[DFT (r2SCAN)] Nb3WO8 in Cmmm: unit cell volume (Z = 2) = 279.5 Å³, volume per atom = 11.65 Å³
[DFT (LDA)] Co2C in Pnnm: unit cell volume = 51.77 Å³, number of atoms in the cell = 6
[DFT (r2SCAN)] TiMn2 in P63/mmc: unit cell volume (12 atoms) = 170.2 Å³, volume per atom = 14.18 Å³
[DFT (r2SCAN)] Gd3Mg3InGa2 in P-62m: unit cell volume = 214.9 Å³, number of formula units Z = 1
[PET-OMat-S+D3(BJ) (machine-learned potential)] Zn4Te3Se in P-43m: unit cell volume = 214.3 Å³, number of formula units Z = 1
[DFT (PBEsol)] AlBAs2 in R3m: unit cell volume (hexagonal axes, Z = 6) = 434.5 Å³, volume per atom = 18.10 Å³
[r2SCAN+rVV10] W4Mo3Te6S8 in P-6: unit cell volume = 473.1 Å³, number of formula units Z = 1, volume per atom = 22.53 Å³
[DFT (PBEsol)] U3Si in Pm-3m: unit cell volume = 73.86 Å³, number of atoms in the cell = 4